Compound, Space group, Method, Unit-cell volume (18 atoms) [Å³], Volume per atom [Å³]
monoclinic MgGe2Br6, No. 12, r²SCAN+rVV10, 512.3, 28.46